Computed values

Compound; Space group; Theory; Shortest distance from O to its first shell of neighbours [Å]; Longest distance from O to its first shell of neighbours [Å]
H₂O₅V₂; C2/m; r²SCAN; 1.013; 1.767
Ge₂InO₇Y; C2; r²SCAN; 1.741; 1.765